DFT results

Calculations on PbSn4Te5 (space group R-3m) with TM yield an enthalpy of formation of -0.32 eV atom⁻¹.
Calculations on C22H12Cl2 (space group P21/c) with r2SCAN+rVV10 yield an enthalpy of formation of 0.01 eV atom⁻¹.
With PBEsol, we obtain for Pb2GeZnTe4 (space group Cmmm) an enthalpy of formation of -0.15 eV atom⁻¹.
With r2SCAN+U, we obtain for Co2O3 (space group Pbca) an enthalpy of formation of -1.16 eV atom⁻¹.
Calculations on La4PtAg3 (space group Pmm2) with r2SCAN yield an enthalpy of formation of -0.51 eV atom⁻¹.
Calculations on CaAuZn3 (space group I4mm) with PET-OMAD-S (machine-learned potential) yield an enthalpy of formation of -0.37 eV atom⁻¹.
Calculations on Sc5Au3 (space group P63/mcm) with r2SCAN yield an enthalpy of formation of -0.69 eV atom⁻¹.
With r2SCAN+rVV10, we obtain for CsBiBeCl6 (space group P3) an enthalpy of formation of -1.61 eV atom⁻¹.
With r2SCAN+rVV10, we obtain for CsKSnTe2Se (space group P-1) an enthalpy of formation of -0.92 eV atom⁻¹.
With r2SCAN, we obtain for SrCa3Fe4Sn12 (space group Pm-3n) an enthalpy of formation of -0.20 eV atom⁻¹.
With r2SCAN+rVV10, we obtain for K2CoF2Br2 (space group C2/m) an enthalpy of formation of -2.17 eV atom⁻¹.
Calculations on InB3N4 (space group Amm2) with PBEsol yield an enthalpy of formation of -0.40 eV atom⁻¹.